{"formula": "Sn2CdBeAs4", "sg": "I-4", "xc": "r2SCAN meta-GGA", "unit-cell volume [Å³]": 402.2, "number of atoms in the cell": 16}
{"formula": "Ga4Pt2PdBa", "sg": "R-3m", "xc": "r2SCAN meta-GGA", "volume of the conventional unit cell (hexagonal axes) [Å³]": 470.4, "number of atoms in the cell": 24, "volume per atom [Å³]": 19.60}
{"formula": "Nb2O5", "sg": "I4/mmm", "xc": "DFT (PBEsol)", "volume of the conventional unit cell [Å³]": 264.3, "number of formula units Z": 2}
{"formula": "CrTi2Hf2C5", "sg": "R-3m", "xc": "PET-OMat-S (machine-learned potential)", "unit cell volume (hexagonal axes) [Å³]": 324.2, "number of atoms in the cell": 30}
{"formula": "Heusler Rh2CuSn", "sg": "Fm-3m", "xc": "PBE0", "unit cell volume [Å³]": 231.8, "number of atoms in the cell": 16, "volume per atom [Å³]": 14.49}
{"formula": "Y2NiSi3", "sg": "Fmmm", "xc": "r2SCAN meta-GGA", "cell volume [Å³]": 886.1, "number of atoms in the cell": 48}
{"formula": "V5Zn6Li5NaSbO24", "sg": "P1", "xc": "DFT (PBEsol)", "unit cell volume (42 atoms) [Å³]": 564.9}
{"formula": "Cu2NiLa", "sg": "R3m", "xc": "DFT (PBEsol)", "volume of the conventional unit cell (hexagonal axes) [Å³]": 208.9, "number of atoms in the cell": 12, "volume per atom [Å³]": 17.41}
{"formula": "Sc2MgGeO6", "sg": "P-3m1", "xc": "SevenNet-l3i5 (machine-learned potential)", "unit cell volume [Å³]": 127.4, "number of atoms in the cell": 10, "volume per atom [Å³]": 12.74}
{"formula": "YSc5As6", "sg": "C2/m", "xc": "r2SCAN meta-GGA", "unit cell volume [Å³]": 509.5, "number of formula units Z": 2}
{"formula": "SnS2", "sg": "R-3m", "xc": "PET-OMAD-S+D3(BJ) (machine-learned potential)", "remark": "doubtful: it relaxed to a cell whose proportions differ from the given one's by over 8%", "unit cell volume (hexagonal axes) [Å³]": 568.9, "number of atoms in the cell": 27}
{"formula": "PtRbF6", "sg": "P-1", "xc": "r2SCAN meta-GGA", "volume of the conventional unit cell (Z = 1) [Å³]": 125.4, "volume per atom [Å³]": 15.67}
{"formula": "Heusler SnCo2Ti", "xc": "DFT (PBEsol)", "cell volume (Z = 4) [Å³]": 216.4}
{"formula": "MnFeF6", "sg": "P-3", "xc": "r2SCAN+U", "unit-cell volume (Z = 3) [Å³]": 360.0, "volume per atom [Å³]": 15.00}
{"formula": "InPd14Y", "sg": "P4/mmm", "xc": "r2SCAN meta-GGA", "cell volume (16 atoms) [Å³]": 251.8, "volume per atom [Å³]": 15.74}
{"formula": "Al4B3As7", "sg": "R3m", "xc": "DFT (PBEsol)", "unit cell volume (hexagonal axes) [Å³]": 792.9, "number of formula units Z": 3}